Computed values

InRb3P2 (R-3m, No. 166)
functional: r2SCAN+rVV10
mass per unit volume: 3.04 g/cc
energy relative to competing phases: 93 meV/atom
cohesive energy: 2.45 eV per atom

MgZnO2 (R-3m), -1% uniaxial strain along [0001]
functional: DFT (PBEsol)
volume per atom: 9 Å^3/atom

alpha-GeTe (R3m), +3% biaxial strain in the (11-20) plane, other dimensions held
functional: DFT (PBEsol)
minimum optical phonon frequency ω_min at the Γ point (imaginary modes negative): 77.37 1/cm

β1-Ni3Si, at 6 GPa
functional: AM05
volume per atom: 10 Å^3/atom